Calculated properties

* GeTe2 in I-42d, mobile holes (h⁺): r2SCAN + spin-orbit coupling (remark: The undoped crystal's own electrons and holes change the coefficient by 10 μV/K or more up to 10¹⁹ per cm³ at 600 K and up to 10²⁰ at 900 K, and the second set's often at heavier doping and lower temperature too. Those values, of which some even have their sign reversed, hang on the gap, and on giving electrons and holes the same relaxation time. r2SCAN usually makes a gap too narrow. HSE06 gives these bands a gap of 0.61 eV) maximum power factor per unit relaxation time (PF/τ) at room temperature 7.5 ×10¹⁰ W/(m K² s), maximum power factor per unit relaxation time (PF/τ) at 600 K 25 ×10¹⁰ W/(m K² s), maximum power factor per unit relaxation time (PF/τ) at 900 K 40 ×10¹⁰ W/(m K² s)
* BaZr(BO3)2 in R-3c, electron transport: r2SCAN + spin-orbit coupling maximum power factor per unit relaxation time (PF/τ) at room temperature 5.4 ×10¹⁰ W/(m K² s), maximum power factor per unit relaxation time (PF/τ) at 600 K 13 ×10¹⁰ W/(m K² s), maximum power factor per unit relaxation time (PF/τ) at 900 K 18 ×10¹⁰ W/(m K² s)
* Na3TaF8 in C2/c, electron transport: HSE06 + spin-orbit coupling (remark: The electrons are so heavy that they may hop rather than move in bands, which the calculation assumes) maximum power factor per unit relaxation time (PF/τ) at room temperature 4.2 ×10¹⁰ W/(m K² s), maximum power factor per unit relaxation time (PF/τ) at 600 K 3.3 ×10¹⁰ W/(m K² s), maximum power factor per unit relaxation time (PF/τ) at 900 K 2.5 ×10¹⁰ W/(m K² s)
* Ti(PO4)F in C2/c, mobile holes (h⁺): r2SCAN + spin-orbit coupling maximum power factor per unit relaxation time (PF/τ) at room temperature 16 ×10¹⁰ W/(m K² s), maximum power factor per unit relaxation time (PF/τ) at 600 K 23 ×10¹⁰ W/(m K² s), maximum power factor per unit relaxation time (PF/τ) at 900 K 26 ×10¹⁰ W/(m K² s)
* Sr2YTaO6 in I4/m, electrons: HSE06 + spin-orbit coupling maximum power factor per unit relaxation time (PF/τ) at room temperature 19 ×10¹⁰ W/(m K² s), maximum power factor per unit relaxation time (PF/τ) at 600 K 46 ×10¹⁰ W/(m K² s), maximum power factor per unit relaxation time (PF/τ) at 900 K 71 ×10¹⁰ W/(m K² s)
* Ta2O5 in Cm, electron transport: r2SCAN + spin-orbit coupling maximum power factor per unit relaxation time (PF/τ) at room temperature 8.2 ×10¹⁰ W/(m K² s), maximum power factor per unit relaxation time (PF/τ) at 600 K 11 ×10¹⁰ W/(m K² s), maximum power factor per unit relaxation time (PF/τ) at 900 K 12 ×10¹⁰ W/(m K² s)
* BaHf(AsO4)2 in C2/m, electron transport: r2SCAN + spin-orbit coupling maximum power factor per unit relaxation time (PF/τ) at room temperature 10 ×10¹⁰ W/(m K² s), maximum power factor per unit relaxation time (PF/τ) at 600 K 22 ×10¹⁰ W/(m K² s), maximum power factor per unit relaxation time (PF/τ) at 900 K 32 ×10¹⁰ W/(m K² s)
* SrSnSe2 in Cm, electron transport: r2SCAN + spin-orbit coupling (remark: The undoped crystal's own electrons and holes change the coefficient by 10 μV/K or more up to 10¹⁸ per cm³ at 600 K and up to 10¹⁹ at 900 K, and the second set's often at heavier doping and lower temperature too. Those values hang on the gap, and on giving electrons and holes the same relaxation time. r2SCAN usually makes a gap too narrow. HSE06 gives these bands a gap of 0.62 eV) maximum power factor per unit relaxation time (PF/τ) at room temperature 5.4 ×10¹⁰ W/(m K² s), maximum power factor per unit relaxation time (PF/τ) at 600 K 24 ×10¹⁰ W/(m K² s), maximum power factor per unit relaxation time (PF/τ) at 900 K 54 ×10¹⁰ W/(m K² s)
* Rb2HgSnTe4 in I-42m, mobile holes (h⁺): r2SCAN + spin-orbit coupling (remark: The undoped crystal's own electrons and holes change the coefficient by 10 μV/K or more up to 10¹⁸ per cm³ at 600 K and up to 10¹⁹ at 900 K, and the second set's often at heavier doping and lower temperature too. Those values, of which some even have their sign reversed, hang on the gap, and on giving electrons and holes the same relaxation time. r2SCAN usually makes a gap too narrow. HSE06 gives these bands a gap of 1.00 eV) highest power factor normalised by the relaxation time at room temperature with a Seebeck coefficient of magnitude no less than 100 microvolts per K 7.2 ×10¹⁰ W/(m K² s)
* TiSnS3 in Pnma, mobile holes (h⁺): r2SCAN + spin-orbit coupling (remark: The undoped crystal's own electrons and holes change the coefficient by 10 μV/K or more up to 10¹⁹ per cm³ at 600 K and up to 10²⁰ at 900 K, and the second set's often at heavier doping and lower temperature too. Those values hang on the gap, and on giving electrons and holes the same relaxation time. r2SCAN usually makes a gap too narrow. HSE06 gives these bands a gap of 0.82 eV) maximum power factor per unit relaxation time (PF/τ) at room temperature 5.8 ×10¹⁰ W/(m K² s), maximum power factor per unit relaxation time (PF/τ) at 600 K 12 ×10¹⁰ W/(m K² s), maximum power factor per unit relaxation time (PF/τ) at 900 K 17 ×10¹⁰ W/(m K² s)
* NaLiSe in Pnma, electron transport: HSE06 + spin-orbit coupling maximum power factor per unit relaxation time (PF/τ) at room temperature 2.0 ×10¹⁰ W/(m K² s), maximum power factor per unit relaxation time (PF/τ) at 600 K 5.5 ×10¹⁰ W/(m K² s), maximum power factor per unit relaxation time (PF/τ) at 900 K 9.7 ×10¹⁰ W/(m K² s)
* SiO2 in Cc, mobile holes (h⁺): r2SCAN + spin-orbit coupling maximum power factor per unit relaxation time (PF/τ) at room temperature 20 ×10¹⁰ W/(m K² s), maximum power factor per unit relaxation time (PF/τ) at 600 K 31 ×10¹⁰ W/(m K² s), maximum power factor per unit relaxation time (PF/τ) at 900 K 33 ×10¹⁰ W/(m K² s)